{"formula": "Sb2O3", "sg": "P-421c", "xc": "MS2", "conventional cell volume (Z = 4) [Å³]": 322.3}